DFT results

formula & space group & system & theory & remark & result \\
\hline
ordered VS$_{0.5}$SeTe$_{0.5}$ & P3m1 & - & rVV10 & - & near-Fermi-level density of states (DOS, window half-width ≈ 0.2 eV) 0.609 states/eV per atom; electron spin polarization in an energy window around E$_F$ 47.76 %; isotropic shear modulus μ (Hill approximation) 18.97 GPa; Hill Young's modulus E$_H$ 48.85 GPa; elastic constant C$_{11}$ 91.83 GPa; elastic constant C$_{12}$ 33.53 GPa \\
PtTi$_3$ & P6$_3$/mmc & - & PBEsol & - & near-Fermi-level density of states (DOS, window half-width ≈ 0.2 eV) 1.280 states/eV per atom \\
Sn$_4$S$_5$ & I4/m & (110)-plane biaxial strain: +2.4% & HSEsol & doubtful: the cells may differ in a second way, such as a distortion that only some of them made, so their differences needn't come from the stated change & near-Fermi-level density of states (DOS, window half-width ≈ 0.2 eV) 0.121 states/eV per atom; strain energy per atom 1.372 meV atom⁻¹; half-trace of the in-plane stress tensor (compression negative) 1.019 GPa \\
InV$_2$N & P6$_3$/mmc & using the Ti$_2$InN cell parameters & v2-sregTM & - & near-Fermi-level density of states (DOS, window half-width ≈ 0.2 eV) 0.899 states/eV per atom \\
ZnSr & - & (001)-oriented film, ≈12 Å thick, Zn → Cd substitution at the outermost Zn sites & optPBE-vdW & - & near-Fermi-level density of states (DOS, window half-width ≈ 0.2 eV) 0.963 states/eV per atom \\
W$_2$Si & P-31m & (0001)-plane biaxial strain: +2% & TASK & - & near-Fermi-level density of states (DOS, window half-width ≈ 0.2 eV) 0.380 states/eV per atom \\
Nb$_9$Ta$_2$ & C2/m & (001) surface plane, 18.6 Å thin film & PBEsol & - & near-Fermi-level density of states (DOS, window half-width ≈ 0.2 eV) 1.355 states/eV per atom \\
ZnPt$_4$ & I4/m & - & LDA (VWN) & - & near-Fermi-level density of states (DOS, window half-width ≈ 0.2 eV) 1.067 states/eV per atom \\
Ba$_2$Zn$_2$SiPb & P-6m2 & [1-100], [11-20] shear strain component = +2.25% & HSE06 & - & near-Fermi-level density of states (DOS, window half-width ≈ 0.2 eV) 0.236 states/eV per atom; strain energy per atom 1.537 meV atom⁻¹; τ 0.668 GPa \\
Rh$_2$TiTa$_3$ & P4mm & - & PBEsol & - & near-Fermi-level density of states (DOS, window half-width ≈ 0.2 eV) 0.838 states/eV per atom \\
MoTa$_3$ & Immm & using the Zr$_3$Mo cell parameters & OFR2 & - & near-Fermi-level density of states (DOS, window half-width ≈ 0.2 eV) 1.079 states/eV per atom; avg. Fermi velocity v$_F$ 3.856 10⁵ m/s \\
WOF$_3$ & Cmcm & (100)-plane biaxial strain: +2.4% & r²SCAN+rVV10 & - & near-Fermi-level density of states (DOS, window half-width ≈ 0.2 eV) 0.739 states/eV per atom; strain energy per atom 18.38 meV atom⁻¹; half-trace of the in-plane stress tensor (compression negative) 9.410 GPa \\
ZrS (zirconium monosulfide) & P-62m & - & PBEsol & - & near-Fermi-level density of states (DOS, window half-width ≈ 0.2 eV) 0.330 states/eV per atom; isotropic shear modulus μ (Hill approximation) 54.77 GPa; Hill Young's modulus E$_H$ 143.9 GPa; elastic constant C$_{11}$ 176.6 GPa; elastic constant C$_{12}$ 108.9 GPa; elastic constant C$_{13}$ 89.42 GPa \\
In$_2$Lu$_2$S & R-3m & - & PBEsol+SOC & - & near-Fermi-level density of states (DOS, window half-width ≈ 0.2 eV) 0.537 states/eV per atom \\
Ga$_2$TiHf$_2$ & P4/mbm & (100) surface plane, 6.9 Å thin film & r²SCAN & - & near-Fermi-level density of states (DOS, window half-width ≈ 0.2 eV) 0.586 states/eV per atom; electron spin polarization in an energy window around E$_F$ -6.12 %; maximum local spin moment 1.190 Bohr magnetons \\
Sn$_2$Al$_3$RuY$_3$ & P-62m & using the Sc$_3$RuAl$_3$Sn$_2$ cell parameters & PBEsol & - & near-Fermi-level density of states (DOS, window half-width ≈ 0.2 eV) 0.401 states/eV per atom \\